Computed values

DFT-r2SCAN predicts that chalcopyrite ZnGeSb2 has a total spin moment of 0.00 μB/formula unit.
DFT (LDA) predicts that TiN has a net moment of 0.00 μB/formula unit.
DFT-PBE gives GdB6 in Pm-3m (remark: other calculations of this phase find no net moment) a magnetic moment per formula unit of 6.77 μB.
r2SCAN+U predicts that LiFe3V2O8 in C2/m has a total magnetic moment of 1.00 μB/formula unit.
PBE+U predicts that Sr4NiV2O10 in I4/mmm (remark: another spin order may be lower) has a net magnetic moment of 2.01 μB per formula unit.
DFT-r2SCAN predicts that SrFeO2 in P4/mmm (remark: other calculations of this phase find no net moment) has a net magnetic moment of 3.48 μB per formula unit.
r2SCAN+U gives MnWO5 in P-1 a net magnetisation of 0.00 μB per formula unit.
r2SCAN+U predicts that Ca15Cu16MgO32 in I4/mmm has a net moment of 0.00 μB/formula unit.
DFT-r2SCAN gives Sn2MoSiO6 in R3 (remark: another spin order may be lower) a total spin moment of 2.0 μB per formula unit.
r2SCAN+U+rVV10 predicts that NiSiF6 in R-3 (remark: the magnetic order is undecided) has a net magnetic moment of 2.0 μB per formula unit.
DFT-HSE06 gives Al4GeO8 in C2/m a magnetic moment of 0.00 μB per formula unit.
r2SCAN+rVV10 gives YScRh2Te2 in I-42d a magnetic moment per formula unit of 0.00 μB.
DFT-r2SCAN gives Na2CuInF7 in Imma a net moment m per formula unit of 0.00 μB.
PBEsol+U predicts that CoPtF4 in Cmmm (remark: doubtful: the run may have ended in a false, metastable or unconverged electronic or spin state; another spin order may be lower) has a total spin moment per formula unit of 1.03 μB.
DFT-r2SCAN predicts that TiTaRuCo in P4mm (remark: another spin order may be lower) has a magnetic moment of 1.74 μB per formula unit.
DFT-r2SCAN gives Mg2NCl in R-3m a net moment m per formula unit of 0.00 μB.
DFT-r2SCAN gives CsNaPdC2 in Pmm2 a magnetic moment per formula unit of 0.00 μB.
DFT-r2SCAN predicts that Ti8NbBi2 in C2/m has a net magnetic moment of 0.00 μB per formula unit.
DFT-HSE06 predicts that ZnGe(NH3)2S3 in R3 has a total magnetic moment per formula unit of 0.00 μB.
DFT-r2SCAN gives LaTh2PS4 in Pmc21 a magnetic moment of 0.00 μB/formula unit.
DFT-r2SCAN gives KTaF6 in P42/mcm a total spin moment of 0.00 μB per formula unit.
DFT-r2SCAN predicts that FeNiLi2 in P4mm (remark: another spin order may be lower) has a net magnetisation of 3.11 μB per formula unit.
DFT-r2SCAN gives LaMnPN in P4/nmm a magnetic moment per formula unit of 0.42 μB.
PW91 predicts that brezinaite (Cr3S4) in C2/m (remark: other calculations of this phase find no net moment) has a net moment per formula unit of 9.85 μB.